Calculated properties

* VTiCN [R3m], under 7.5 GPa: DFT (PBEsol) softest optical mode frequency at q = 0 (negative if unstable) 211.8 1/cm
* AsF$_4$ [P1]: MACE-MPA-0+D3(BJ) (machine-learned potential) softest optical mode frequency at q = 0 (negative if unstable) 44.21 1/cm
* hexagonal diamond silicon [P6$_3$/mmc]: HSE12 softest optical mode frequency at q = 0 (negative if unstable) 112.0 1/cm
* Al$_8$PAs$_5$Sb$_2$ [R3m]: r2SCAN meta-GGA softest optical mode frequency at q = 0 (negative if unstable) 34.96 1/cm, average lattice thermal conductivity at 300 K 35.61 W/(m K), phonon thermal conductivity perpendicular to the c-axis at 300 K 43.59 W/(m K), lattice thermal conductivity in the c direction at 300 K 19.64 W/(m K), direction-averaged lattice contribution to the thermal conductivity at 300 K with every element isotopically pure 35.96 W/(m K)
* TaNiGa [F$\bar{4}$3m], -1% biaxial strain parallel to (001): DFT (PBEsol) softest optical mode frequency at q = 0 (negative if unstable) 199.3 1/cm
* In$_3$AlP$_4$ [I$\bar{4}$2m], -1.6% biaxial strain parallel to (100): r2SCAN meta-GGA softest optical mode frequency at q = 0 (negative if unstable) 76.34 1/cm, mean electronic dielectric constant ε$_∞$ 8.868, isotropically averaged refractive index n(λ → ∞) 2.978
* SrZrCu$_2$ [P4/mmm]: PET-OMat-S (machine-learned potential) softest optical mode frequency at q = 0 (negative if unstable) 63.74 1/cm
* Ta$_3$W [Fm$\bar{3}$m], in the unit cell of V$_3$W: SOGGA softest optical mode frequency at q = 0 (negative if unstable) 219.9 1/cm